MACE-MPA-0+D3(BJ) (machine-learned potential) gives Sr2Cu2MgO2Se2 (I4/mmm) a conventional cell volume (Z = 2) of 294.3 Å³ and a volume per atom of 16.35 Å³.

SevenNet-l3i5 (machine-learned potential) gives Pb2HfTiO6 (P4/mmm) a conventional cell volume (10 atoms) of 134.3 Å³ and a volume per atom of 13.43 Å³.